Crystal & Symmetry & Case & Functional & Remark & Energy of the pair relative to the two isolated defects [eV] \\
\hline
Ni7RhAl8 & I4/mmm & close pair & PBEsol & doubtful & -0.018 \\